Simulation summary

Zn3HgS3Te [Pmm2] by GGA-PBEsol => unit-cell volume 180.7 Å³, number of formula units Z 1, volume per atom 22.59 Å³
HfOsP [P-62m] by r²SCAN => volume of the conventional unit cell 135.3 Å³, number of formula units Z 3
Be2Si2P3Sb [#5] by HSE => cell volume 292.2 Å³, number of formula units Z 2
In2Ga4As3P3 [#8] by DFT-LDA => volume of the unit cell (24 atoms) 548.3 Å³, volume per atom 22.84 Å³
Cu3ScS3 [R-3] by r²SCAN+rVV10 => unit cell volume (hexagonal axes) 672.8 Å³, number of formula units Z 6
Mg4La2PtCu [#38] by GGA-PBEsol => cell volume V (Z = 2) 363.5 Å³, volume per atom 22.72 Å³
Ca2CuO2I [#166] by GGA-PBEsol => unit cell volume (hexagonal axes, 18 atoms) 362.4 Å³, volume per atom 20.14 Å³
Eu3Tl2 [#15] by r²SCAN+rVV10 => unit cell volume (20 atoms) 644.6 Å³
beta-MoGe2 [I4/mmm] by MACE-MPA-0 (machine-learned potential) => volume of the unit cell (6 atoms) 94.24 Å³, volume per atom 15.71 Å³
Pb4S3Se [#166] by PET-OMAD-S (machine-learned potential) => unit-cell volume (hexagonal axes) 633.2 Å³, number of formula units Z 3, volume per atom 26.38 Å³
ZnBi2O6 [#5] by MACE-MPA-0 (machine-learned potential) => unit-cell volume (Z = 2) 252.1 Å³, volume per atom 14.00 Å³
KNiSO4 [#12] by PBE+U => conventional cell volume (28 atoms) 425.3 Å³
HgZnS2 [P3m1] by Stillinger-Weber (force field) => unit cell volume 268.0 Å³, number of formula units Z 3
PtPd2Mg [#123] by GGA-PBEsol => unit-cell volume 59.75 Å³, number of formula units Z 1, volume per atom 14.94 Å³
CsRbIn2O2 [#8] by r²SCAN => volume of the unit cell 320.3 Å³, number of atoms in the cell 12, volume per atom 26.69 Å³
KScBr4 [Cmmm] by SevenNet-0 (machine-learned potential) => unit cell volume 448.4 Å³, number of atoms in the cell 12
Nb3SbO8F4 [Pmm2] by r²SCAN => volume of the conventional unit cell 241.9 Å³, number of formula units Z 1, volume per atom 15.12 Å³
Cd3Y4Ag [P4/mmm] by GGA-PBEsol => unit-cell volume 196.2 Å³, number of formula units Z 1, volume per atom 24.53 Å³
EuRu2Si2 [I4/mmm] by r²SCAN => volume of the unit cell 173.9 Å³, number of formula units Z 2
MgAl2O4 spinel [Fd-3m] by PBE0 => unit cell volume (Z = 8) 527.0 Å³
VOF3 [#36] by rVV10 => volume of the conventional unit cell 256.3 Å³, number of formula units Z 4, volume per atom 12.82 Å³
LaRhGe3 [#107] by GGA-PBE => unit cell volume 202.4 Å³, number of atoms in the cell 10
AgPd2Sn [#216] by MACE-MPA-0 (machine-learned potential) => volume of the conventional unit cell 278.7 Å³, number of formula units Z 4
Ta2NbCN2 [Amm2] by PET-OMat-S (machine-learned potential) => volume of the unit cell (Z = 2) 141.3 Å³